Calculated properties

compound	symmetry	theory	remark	result
tetragonal Mo₃Cr₅	P4/mmm, No. 123	mBEEF	-	unit cell volume 102.0 Å³; number of atoms in the cell 8; volume per atom 12.75 Å³
Ta2VFe	P4/mmm	PET-OMat-S (machine-learned potential)	-	unit cell volume 60.09 Å³; number of formula units Z 1
AgGa4P3Se2	R-3m	r2SCAN+rVV10	-	cell volume (hexagonal axes) 634.5 Å³; number of atoms in the cell 30
trigonal CrPtGa	P3m1, No. 156	DFT (PBEsol)	doubtful	unit cell volume (Z = 2) 83.02 Å³
orthorhombic Al₂PAsO₈	Cmmm, No. 65	HSE06 hybrid DFT	-	unit-cell volume 202.4 Å³; number of formula units Z 2
trigonal MoTiSi₃C₅	P3m1, No. 156	OFR2	-	unit cell volume (10 atoms) 114.3 Å³
RbNaZnTe2	Cmc21	r2SCAN+rVV10	-	unit cell volume (20 atoms) 738.4 Å³
cubic Ta₂NiRu	Fm3̄m, No. 225	r2SCAN meta-GGA	-	volume of the unit cell (16 atoms) 241.3 Å³
orthorhombic Ga₂AlN₃	Cmc2₁, No. 36	r2SCAN meta-GGA	-	unit-cell volume (Z = 4) 265.7 Å³
monoclinic K₃Mg₂USe₆	C2/m, No. 12	r2SCAN+rVV10	-	volume of the unit cell (Z = 2) 639.8 Å³
hexagonal MnIrGe	P6̄2m, No. 189	r2SCAN meta-GGA	-	cell volume (Z = 3) 135.2 Å³
trigonal AcHgO₆I	P312, No. 149	rVV10	-	cell volume (9 atoms) 145.9 Å³
hexagonal DySH	P6̄m2, No. 187	r2SCAN meta-GGA	-	volume of the unit cell (3 atoms) 45.09 Å³
hexagonal Hf₄GeC₂Bi	P6̄m2, No. 187	PET-OMAD-S (machine-learned potential)	-	unit cell volume 133.1 Å³; number of atoms in the cell 8
CoBr2	P-3m1	MS2	-	unit cell volume 78.75 Å³; number of formula units Z 1; volume per atom 26.25 Å³
orthorhombic SnS	Pnma, No. 62	DFT (PBEsol)	-	volume of the unit cell 187.8 Å³; number of atoms in the cell 8
orthorhombic Ta₃NbCo₂	Fmm2, No. 42	DFT (PBEsol)	-	unit-cell volume 361.6 Å³; number of formula units Z 4
ScSbTe	P4/nmm	r2SCAN+rVV10	-	cell volume (6 atoms) 151.4 Å³
cubic GdRuZn₂	Fm3̄m, No. 225	r2SCAN meta-GGA	-	volume of the unit cell 275.2 Å³; number of atoms in the cell 16
monoclinic La₂MgTiAl₂	C2/m, No. 12	r2SCAN meta-GGA	-	volume of the unit cell 292.1 Å³; number of atoms in the cell 12
tetragonal RbBe₄As₃	P4/mmm, No. 123	AM05	-	volume of the conventional unit cell (Z = 1) 142.3 Å³
orthorhombic RuB₂	-	r2SCAN meta-GGA	-	unit cell volume 53.78 Å³; number of formula units Z 2
tetragonal Al₃PAs₂	I4̄m2, No. 119	GFN1-xTB (tight binding)	-	unit-cell volume 258.3 Å³; number of formula units Z 2
CrVO4-type InPO₄	Cmcm, No. 63	PET-OMat-S+D3(BJ) (machine-learned potential)	-	volume of the unit cell (24 atoms) 295.9 Å³; volume per atom 12.33 Å³
NaAsH2	C2	r2SCAN+rVV10	-	unit cell volume (8 atoms) 127.6 Å³; volume per atom 15.95 Å³
CuO	C2/c	r2SCAN+U	-	volume of the conventional unit cell (96 atoms) 961.0 Å³
monoclinic NiWO₄	-	MACE-MPA-0 (machine-learned potential)	not the ground state	volume of the unit cell (Z = 2) 135.4 Å³
Ru9Co	P-6m2	BEEF-vdW	-	cell volume V (10 atoms) 136.6 Å³
tetragonal Rh₂ZnAl	P4/mmm, No. 123	r2SCAN meta-GGA	-	cell volume 52.84 Å³; number of atoms in the cell 4
trigonal Na₂SO₃	P3̄, No. 147	r2SCAN+D4	-	unit cell volume (Z = 2) 153.6 Å³
baddeleyite-type NbNO	-	MS-B86bl	-	volume of the unit cell 129.7 Å³; number of formula units Z 4
monoclinic BaZnGa	C2/m, No. 12	HSE06 hybrid DFT	doubtful: it relaxed to a cell whose proportions differ from the given one's by over 8%	unit-cell volume 327.2 Å³; number of formula units Z 4; volume per atom 27.27 Å³